Simulation summary

r2SCAN gives rhombohedral potassium bismuthate (space group R-3c) a unit cell volume (hexagonal axes) of 437.4 Å³ and a number of formula units Z of 6.
PET-MAD-S 1.6 (machine-learned potential) predicts that hexagonal silver gold aluminum oxide AgAuAl2O4 (space group P-6m2) has a unit-cell volume of 88.81 Å³ and a number of atoms in the cell of 8.
r2SCAN gives hexagonal ZrO (space group P-62m) a unit cell volume (6 atoms) of 77.22 Å³.
vdW-DF3-opt2 gives rhombohedral Ba2Pb2As2O (space group R-3m) a volume of the conventional unit cell (hexagonal axes) of 601.4 Å³ and a number of atoms in the cell of 21.
EAM (force field) gives tetragonal intermetallic ZrPd2Cu (space group I4/mmm) (remark: doubtful: it relaxed to a cell whose proportions differ from the given one's by over 8%) a unit-cell volume of 128.5 Å³, a number of atoms in the cell of 8 and a volume per atom of 16.06 Å³.
PBEsol gives cubic cadmium(II) oxide (space group F-43m) a cell volume V of 130.6 Å³ and a number of atoms in the cell of 8.
PBE+U+D3(BJ) gives orthorhombic zirconium titanium sulfide Zr3TiS8 (space group Pmm2) (remark: doubtful: it relaxed to a cell whose proportions differ from the given one's by over 8%) a volume of the conventional unit cell of 268.4 Å³, a number of formula units Z of 1 and a volume per atom of 22.36 Å³.
TPSS gives orthorhombic germania (space group Pbca) a cell volume of 235.2 Å³ and a number of formula units Z of 8.
PBE predicts that cubic intermetallic LiMg3Sn2 (space group Pn-3m) has a cell volume of 310.3 Å³ and a number of atoms in the cell of 12.
PBEsol gives cubic cuprous sulfide (space group Pn-3m) a volume of the conventional unit cell (Z = 2) of 115.7 Å³.
PET-OMAD-S (machine-learned potential) gives tetragonal titanium aluminum nitride TiAlN2 (space group P4/mmm) a unit-cell volume (Z = 1) of 35.94 Å³.
r2SCAN predicts that tetragonal intermetallic LaMnBi2 (space group P4/nmm) has a unit cell volume (Z = 2) of 230.0 Å³ and a volume per atom of 28.75 Å³.
r2SCAN gives cubic copper nickel telluride CuNi2Te4 (space group Fd-3m) a cell volume of 1261 Å³ and a number of formula units Z of 8.
LDA gives tetragonal Ag2CdSiSe4 (space group I-42m) a unit cell volume (16 atoms) of 385.7 Å³.
r2SCAN predicts that hexagonal intermetallic HfRe2 (space group P6_3/mmc) has a unit cell volume (Z = 4) of 205.2 Å³.
PBE predicts that Rb7VPAs3 (space group Pmn21) has a unit cell volume of 876.5 Å³ and a number of atoms in the cell of 24.
r2SCAN+rVV10 gives triclinic C16H12Ca3N2O16 (space group P-1) a volume of the unit cell (49 atoms) of 521.9 Å³.
r2SCAN gives La4CrGa12 (space group Im-3m) a unit cell volume of 717.7 Å³ and a number of atoms in the cell of 34.
MACE-MPA-0 (machine-learned potential) gives orthorhombic Sr2Ni2SiGe5 (space group Amm2) a unit cell volume of 385.4 Å³ and a number of atoms in the cell of 20.
PBE gives orthorhombic potassium sodium telluride KNaTe (space group Pnma) a unit-cell volume (Z = 4) of 417.6 Å³ and a volume per atom of 34.80 Å³.
r2SCAN+rVV10 gives tetragonal cadmium indium selenide (space group P-42m) a volume of the conventional unit cell of 200.4 Å³, a number of atoms in the cell of 7 and a volume per atom of 28.63 Å³.
r2SCAN gives orthorhombic copper gallium oxide (space group Pna2_1) a conventional cell volume of 188.3 Å³, a number of atoms in the cell of 16 and a volume per atom of 11.77 Å³.
PET-OMAD-S (machine-learned potential) predicts that tetragonal Ti2MoCN2 (space group I4/mmm) has a volume of the unit cell of 115.8 Å³ and a number of formula units Z of 2.
r2SCAN gives hexagonal Sc2SiI (space group P6_3/mmc) a cell volume V (8 atoms) of 192.2 Å³.